Simulation summary

HSE12 run on ScNbV4 (space group F-43m, cubic) finished: unit cell volume = 379.4 Å³, number of atoms in the cell = 24
r2SCAN+D3(BJ) run on HfSn2S6 (space group C2/m, monoclinic) finished: unit cell volume = 412.0 Å³, number of atoms in the cell = 18, volume per atom = 22.89 Å³